DFT results

Within r²SCAN+D3(BJ), Al3Au2 (P-3m1, #164) is found to have a ρλ figure of merit for c-axis transport of 13.76 10⁻¹⁶ Ω m².
Within r²SCAN+rVV10, C6H14ClNO5 (P21, #4) is found to have an abs(CQ) for Cl of 3.47 MHz and a frequency of the uppermost Cl NQR line of 1.99 MHz.
the Ge2Sr (001) surface (Pnma, #62) (Sr-terminated, with 2 Ge beneath) was studied in r2SCAN, where its surface energy γ equals 0.50 J/m^2.
SrAg3Ga (I4mm) was studied in r2SCAN, where its unscreened Drude ħω_p equals 5.42 eV, its minimum unscreened plasma energy over polarizations equals 5.23 eV, its energy of the lowest plasmon mode equals 3.90 eV, its spectral width of the transmission window above the plasmon equals 0.00 eV, its localized surface plasmon resonance quality factor −ε1/ε2 at 633 nm equals 1.1 and its fraction of incident sunlight absorbed by an opaque specimen equals 25 %.
IrS4Sb (C2/m, #12) (at 600 K) was studied in r²SCAN+rVV10, where its cutoff frequency for 50% of the phonon heat transport in 100 nm grains equals 86 1/cm and its cutoff frequency for 90% of the phonon heat transport in 100 nm grains equals 149 1/cm.
the β-Al0.25In0.25Ga1.5O3/β-AlGaO3 heterojunction, pseudomorphic on β-Ga2O3(−201) was studied in a dielectric-dependent hybrid + spin-orbit coupling, where its conduction band lineup (β-AlGaO3 measured from β-Al0.25In0.25Ga1.5O3) equals 0.700 eV, its calculated energy gap of β-Al0.25In0.25Ga1.5O3 equals 5.05 eV and its calculated energy gap of β-AlGaO3 equals 6.05 eV.
LaY2AlN (P4/mmm) was studied in r2SCAN, where its EFG Vzz (La) equals -21.5 ×10²¹ V/m², its η of the EFG at La equals 0.00, its abs(CQ) for La equals 107 MHz, its frequency of the uppermost La NQR line equals 23.0 MHz, its EFG Vzz (Y) equals -17.0 ×10²¹ V/m² and its η of the EFG at Y equals 0.07.
Within r²SCAN+rVV10 with HSE06 band edges, SiGe(110) grown on BaSrTi2O6(100) [perovskite (110)] is found to have a valence band lineup (SiGe measured from BaSrTi2O6) of 3.23 eV and a conduction band lineup (SiGe measured from BaSrTi2O6) of 0.93 eV.
Cu4SiGeS6 (P1) was studied in MACE-MPA-0 (machine-learned potential), where its ΔHf equals -0.39 eV per atom.
Within r²SCAN+rVV10, Cs3KCdCl6 (R-3c) is found to have an abs(CQ) for Cl of 12.5 MHz and a frequency of the uppermost Cl NQR line of 6.27 MHz.
LaGaO3(110) covered by Li2O(111) was studied in r²SCAN+rVV10, where its work of separation W_sep equals 0.839 J/m^2, its smallest cross-interface atomic separation equals 1.91 Å and its interface dipole equals -0.544 eV.
Within HSE06, C10H14Cu2N4O8 (P-1, #2) is found to have a calculated minimum direct band gap of 4.13 eV.
Within r2SCAN, La2P3Pt4 (I-4m2, #119) is found to have an electron occupation of the 5d subshell per lanthanum atom of 2.2, a mean energy of the filled lanthanum 5d states measured from the Fermi level of -3.47 eV, an electron occupation of the 4f subshell per lanthanum atom of 0.2, a mean energy of the filled lanthanum 4f states measured from the Fermi level of -2.54 eV, an electron occupation of the 5d subshell per platinum atom of 8.9 and a mean energy of the filled platinum 5d states measured from the Fermi level of -3.87 eV.
CuO8RhS2 (C2/m, #12) was studied in r2SCAN, where its D(EF) equals 0.086 per eV per atom.
Br8Ga2Pb (C2/m, #12) was studied in r²SCAN+rVV10, where its calculated minimum direct band gap equals 3.62 eV and its calculated band-gap energy (incl. SOC) equals 3.12 eV.
Within r2SCAN, LiTa3O8 (C2/c) is found to have a magnetic moment of 0.00 Bohr magnetons per atom.